Simulation summary

tetragonal Li3CuO3 [P4_2/mnm]
functional: r2SCAN + SOC
remark: The undoped crystal's own electrons and holes change the coefficient by 10 μV/K or more up to 10¹⁸ per cm³ at 900 K, and the second set's often at heavier doping and lower temperature too. Those values hang on the gap, and on giving electrons and holes the same relaxation time. r2SCAN usually makes a gap too narrow; The holes are so heavy that they may hop rather than move in bands, which the calculation assumes
undoped thermopower at 900 K with ∇T along a: -700 uV/K

tetragonal TbOCl [P4/nmm], (001) face, top layer Cl, then Tb
functional: r2SCAN
surface energy σ: 0.19 J/m^2

tetragonal K2UO4 [I4/mmm], U_{i} center
functional: HSE06
remark: further charges may be stable
(2+/0) CTL above the VBM: 2.30 eV
(2+/0) CTL below the CBM: 1.62 eV

Ca3VN3 [Cmcm], electrons
functional: HSE06 + SOC
highest power factor normalised by the relaxation time at 300 K: 30 ×10¹⁰ W/(m K² s)
highest power factor normalised by the relaxation time at 600 K: 68 ×10¹⁰ W/(m K² s)
highest power factor normalised by the relaxation time at 900 K: 86 ×10¹⁰ W/(m K² s)

trigonal Sr2Ni4SnSi [P-3m1]
functional: r2SCAN
nearest-neighbour Ni–Si distance: 2.44 Å
nearest-neighbour Ni–Sn distance: 2.45 Å
nearest-neighbour Sr–Ni distance: 2.88 Å

hexagonal W2RuAl3 [P6_3/mmc]
functional: PBEsol
minimum optical phonon frequency ω_min at the Γ point (imaginary modes negative): 106.7 cm^-1
phonon-limited basal-plane resistivity at 300 K: 47.21 μΩ cm
phonon-limited electrical resistivity ρc at 300 K: 26.06 μΩ cm
e-ph coupling constant: 0.302
electron mean free path at 300 K: 5.221 nm

CaSi(BO3)2 [R-3]
functional: r2SCAN shifted to the HSE06 gap
direct absorption onset at α = 1 μm⁻¹: 8.15 eV
calculated absorption onset relative to the band gap: 0.29 eV
direct absorption onset at α = 10 μm⁻¹: 8.39 eV
direct absorption coefficient at 589 nm: 0.00 per μm
ideal solar cell efficiency for a 0.5 μm thick absorber with direct absorption only: 0.0 %

X2-Y2SiO5, at T = 600 K
functional: r2SCAN
median mean free path of heat-carrying phonons: 11 nm
median group speed of heat-conducting phonon modes: 3.1 km/s
thermal-conductivity-weighted median phonon lifetime: 3.2 ps

hexagonal SrAs [P-62m], Va_{Sr} center, 3g site at (0.65, 0, 0.5), under growth conditions most favorable to the defect
functional: r2SCAN+rVV10 with HSE06 band edges
formation energy at the VBM for charge state -2: 3.07 eV

Mn2VI6 [C2/m]
functional: HSE06
calculated Eg^dir: 3.11 eV
bandgap calculated with spin–orbit coupling (SOC): 3.00 eV

Y2PdAg [P4/mmm], -1% biaxial strain in the (110) plane
functional: r2SCAN
remark: without LO-TO splitting
ω_max(Γ): 177 cm^-1

tetragonal YCuSi [I4_1md]
functional: r2SCAN
occupation n_4d per Y atom: 2.1
occupied Y 4d band center relative to the Fermi level: -2.32 eV
occupation n_3d per Cu atom: 9.7
occupied Cu 3d band center relative to the Fermi level: -3.65 eV
occupation n_3p per Si atom: 3.4
occupied Si 3p band center relative to the Fermi level: -2.58 eV

Na2HBO2 [Cmcm]
functional: r2SCAN
energy offset between the first and second valence bands: 0.14 eV

triclinic Tl2USb2S6 [P-1]
functional: r2SCAN+rVV10
occupation n_5s per Sb atom: 1.8
occupied Sb 5s band centre relative to the VBM: -8.53 eV
occupation n_5p per Sb atom: 2.3
occupation n_3p per S atom: 4.5
occupied S 3p band centre relative to the VBM: -2.84 eV

HfS2(0001) (P-3m1)/Cs2O(0001) (R-3m) interface
functional: r2SCAN+rVV10 with HSE06 band edges
valence band offset of the film with respect to the substrate: -1.06 eV
conduction band offset of the film with respect to the substrate: -1.49 eV

ZnAl4ON4 [P63mc]
functional: r2SCAN
shear modulus G: 110 GPa
elastic modulus (E): 278 GPa